Computed values

r2SCAN run on GaAs(100)/ScGa3 interface finished: interface energy E_int = 0.32 J m⁻²
r2SCAN run on Nb3Te on 6H-SiC(000-1) finished: interface energy E_int = 1.76 J m⁻²
r2SCAN run on Ga2AsP(110)/Ru2B3 interface finished: interface energy E_int = 1.12 J m⁻²
r2SCAN run on Si(100)/TaSi2 interface, with segregated Se finished: interface energy E_int = 1.52 J m⁻²
r2SCAN run on ZnO(000-1)/IrO2 interface finished: interface energy E_int = 1.37 J m⁻²
r2SCAN run on AlN(10-10)/WB2 interface finished: interface energy E_int = 2.39 J m⁻²
r2SCAN run on GaN(000-1)/SrVO3 interface finished: interface energy E_int = 0.73 J m⁻²
r2SCAN run on GaAs(110)/PdCu interface finished: interface energy E_int = 0.14 J m⁻²
r2SCAN run on Si(100)/V2AlC interface finished: interface energy E_int = 0.84 J m⁻²
r2SCAN run on Li on O-terminated diamond(001) finished: interface energy E_int = -7.13 J m⁻²
r2SCAN run on Si(100)/RhSi interface, with segregated C finished: interface energy E_int = 1.46 J m⁻²
r2SCAN run on SiGe(100)/AuAl2 interface finished: interface energy E_int = 1.08 J m⁻²